- PbGe3O8 (Immm): PBE formation energy referenced to the P42/mnm phases of PbO2 and GeO2 83.40 meV per atom